Q: What does r2SCAN give for orthorhombic magnesium cadmium palladium oxide (MgCdPdO4) (space group Imma)?
A: The unit cell volume is 336.0 Å³, the number of formula units Z is 4 and the volume per atom is 12.00 Å³.

Task: estimate the r2SCAN-L result for rhombohedral platinum oxide (Pt3O8) (space group R-3).
Answer: unit cell volume (hexagonal axes) 356.2 Å³ and number of formula units Z 3

Task: estimate the PBEsol result for Ti4CoIr3Sb4 (space group P-43m).
Answer: volume of the conventional unit cell 220.4 Å³ and number of formula units Z 1

Q: What does HSE06 give for orthorhombic iridium tin phosphide (IrSnP) (space group Pmn21)?
A: The unit cell volume (Z = 2) is 106.9 Å³.

Task: estimate the r2SCAN result for monoclinic Mn2Rh4PtAlB2 (space group P2/m).
Answer: unit-cell volume (Z = 2) 252.4 Å³

Q: What does r2SCAN give for rhombohedral V4Mo3 intermetallic (space group R-3m)?
A: The unit cell volume (hexagonal axes, Z = 3) is 298.5 Å³.

Task: estimate the WC result for orthorhombic SrNbNO2 (space group Ima2).
Answer: volume of the unit cell 263.7 Å³ and number of formula units Z 4

Q: What does r2SCAN give for tetragonal Y2VO4(PO4) (space group I-4m2)?
A: The volume of the conventional unit cell (Z = 2) is 304.1 Å³.

Task: estimate the PBEsol result for orthorhombic platinum zinc germanide (PtZnGe) (space group Pnma).
Answer: cell volume V 205.8 Å³ and number of formula units Z 4

Q: What does r2SCAN give for SrWN3 (space group P1)?
A: The cell volume V is 143.6 Å³, the number of atoms in the cell is 10 and the volume per atom is 14.36 Å³.

Task: estimate the PET-OMat-S (machine-learned potential) result for rhombohedral SnGePb3 (space group R3m).
Answer: cell volume (hexagonal axes) 1142 Å³ and number of atoms in the cell 30

Task: estimate the r2SCAN+D4 result for monoclinic metaboric acid (HBO2) (space group C2).
Answer: unit-cell volume (16 atoms) 109.4 Å³

Q: What does WC give for cubic sodium lithium selenide (NaLiSe) (space group F-43m)?
A: The unit cell volume is 267.9 Å³ and the number of formula units Z is 4.

Task: estimate the r2SCAN+rVV10 result for rhombohedral sodium cerium chloride (Na2CeCl6) (space group R-3).
Answer: volume of the unit cell (hexagonal axes, 27 atoms) 734.7 Å³

Q: What does r2SCAN give for hexagonal Mn2Fe3Be intermetallic (space group P63/mmc)?
A: The unit cell volume (12 atoms) is 143.3 Å³.

Task: estimate the PET-MAD-S 1.6 (machine-learned potential) result for hexagonal cadmium telluride (CdTe) (space group P6422).
Answer: volume of the unit cell 188.2 Å³ and number of atoms in the cell 6

Task: estimate the PBE0 result for chalcopyrite cadmium germanium arsenide.
Answer: conventional cell volume (16 atoms) 404.0 Å³

Q: What does LDA give for IO2F (space group Cc) (remark: doubtful: it relaxed to a cell whose proportions differ from the given one's by over 8%)?
A: The conventional cell volume (16 atoms) is 223.4 Å³.

Task: estimate the HSE06+D3(BJ) result for trigonal TaWSe3Te (space group P3m1).
Answer: unit cell volume (6 atoms) 124.4 Å³

Task: estimate the r2SCAN result for orthorhombic Zn4Sn2O7(O3) (space group Imm2).
Answer: cell volume V (32 atoms) 504.0 Å³

Q: What does vdW-DF-C09 give for rhombohedral NaInSeTe (space group R3m)?
A: The volume of the conventional unit cell (hexagonal axes, 12 atoms) is 417.2 Å³ and the volume per atom is 34.76 Å³.

Q: What does r2SCANh give for monoclinic Zn12Mo11TeO48 (space group C2)?
A: The volume of the conventional unit cell is 1562 Å³, the number of atoms in the cell is 144 and the volume per atom is 10.85 Å³.

Q: What does r2SCAN give for NASICON-type KHf2(PO4)3?
A: The unit cell volume (hexagonal axes, Z = 6) is 1576 Å³.

Q: What does HSE06 give for laihunite (Fe3Si2O8)?
A: The cell volume is 285.7 Å³ and the number of atoms in the cell is 26.

Task: estimate the r2SCANh result for monoclinic rubidium iron chromium oxide (Rb4FeCrO8) (space group P21/m).
Answer: unit-cell volume (28 atoms) 511.8 Å³

Task: estimate the r2SCAN+rVV10 result for triclinic Bi2AlSe2BrCl4 (space group P-1).
Answer: unit cell volume 554.2 Å³, number of formula units Z 2 and volume per atom 27.71 Å³

Q: What does r2SCAN give for Zn2Mn2GaRhO8 (space group P43212)?
A: The cell volume V is 597.0 Å³ and the number of atoms in the cell is 56.

Q: What does PET-OMAD-S (machine-learned potential) give for Heusler ScPd2Al (space group Fm-3m)?
A: The cell volume (16 atoms) is 250.6 Å³.

Task: estimate the PET-OMat-S (machine-learned potential) result for hexagonal YGa2 intermetallic (space group P6/mmm).
Answer: volume of the unit cell 63.41 Å³ and number of atoms in the cell 3

Q: What does PBE give for beta-silicon nitride (space group P63/m)?
A: The cell volume is 150.2 Å³ and the number of formula units Z is 2.

Task: estimate the r2SCAN+rVV10 result for triclinic mercury cadmium iron telluride (Hg8Cd3FeTe12) (space group P1).
Answer: unit cell volume 817.0 Å³ and number of formula units Z 1

Task: estimate the PBEsol result for trigonal ZnAl2 intermetallic (space group P-3m1).
Answer: unit cell volume (Z = 1) 46.67 Å³